Calculated properties

1. 2H-tungsten(IV) sulfide, Mo<sub>W</sub>–V<sub>S</sub> pair: HSE06 association energy (isolated defects minus complex) for (Mo<sub>W</sub>–V<sub>S</sub>)<sup>×</sup> from Mo<sub>W</sub><sup>×</sup> + V<sub>S</sub><sup>×</sup> 0.00 eV, association energy (isolated defects minus complex) for (Mo<sub>W</sub>–V<sub>S</sub>)′ from Mo<sub>W</sub><sup>×</sup> + V<sub>S</sub>′ 0.22 eV
2. barium hexafluorostannate in R-3m, rhombohedral, -1% axial strain in the [11-20] direction: SevenNet-0 (machine-learned potential) V/N 15.9 Å³ per atom
3. TaAg<sub>3</sub> in Pm-3m, cubic: rev-vdW-DF2 computed bandgap 0.00 eV
4. Ca<sub>3</sub>Ni in Cmcm, orthorhombic: r²SCAN+rVV10 elastic constant C<sub>44</sub> 10.5 GPa, elastic constant C<sub>55</sub> 18.7 GPa, elastic constant C<sub>66</sub> 15.2 GPa
5. NiRuPt2 in Pmmm: r2SCAN maximum local spin magnetic moment μ<sub>spin</sub> within a sphere 1.04 Bohr magnetons
6. beta-rhenium(IV) chloride in P2/c, monoclinic: r²SCAN+rVV10 absolute value of the spin moment μ<sub>S</sub> at the Re site (SOC included) 1.22 Bohr magnetons
7. ScPtIn in P-62m, hexagonal: r2SCAN V/N 19.4 Å³ per atom
8. Ba2SrLaS4 in P2/m: r²SCAN+rVV10 n(Ba 5p) per atom summed over filled states 6.0, occupied Ba 5p band centre relative to E<sub>F</sub> -14.29 eV, n(La 5d) per atom summed over filled states 2.0, n(La 4f) per atom summed over filled states 0.2, occupied La 4f band centre relative to E<sub>F</sub> -3.46 eV, n(S 3p) per atom summed over filled states 5.2
9. La2YMg2 in R-3m, spin-orbit: if heavy: isotropic Eliashberg theory in r²SCAN T<sub>c</sub> (isotropic Migdal–Eliashberg) 0.8 K
10. Ca<sub>2</sub>Mn<sub>2</sub>O<sub>7</sub> in P-1, triclinic: r²SCAN+U and HSE06 frequency of the highest polar LO mode 951 cm-1
11. RhCo<sub>6</sub>Pt in P-6m2, hexagonal: PBEsol C13 147.6 GPa, C33 460.1 GPa, C44 105.6 GPa, largest atomic spin magnetic moment 1.753 Bohr magnetons, VRH Poisson's ratio 0.309, polycrystalline longitudinal elastic wave velocity v<sub>l</sub> 5.745 km s⁻¹
12. La<sub>2</sub>ZnSn in P4/mmm, tetragonal: r2SCAN interband contribution to ε<sub>2</sub> at 3 eV 11, interband contribution to ε<sub>2</sub> at 5 eV 8.0
13. Ga4GeSb2Te in I-42m, Sb on Ge's site: r²SCAN+rVV10 with HSE06 band edges (0/+1) defect level above the top of the valence band 0.90 eV, (0/+1) defect level below the bottom of the conduction band 0.01 eV
14. Ti<sub>5</sub>TaC<sub>6</sub> in C2/m, monoclinic: r2SCAN net magnetic moment μ 0.00 μ_B/atom
15. Cu<sub>6</sub>GeWS<sub>8</sub> in F-43m, cubic: r2SCAN net magnetic moment μ 0.00 μ_B/atom
16. Sc<sub>4</sub>CNS<sub>2</sub> in P-3m1, trigonal: r2SCAN N(E<sub>F</sub>) 0.27 per eV per atom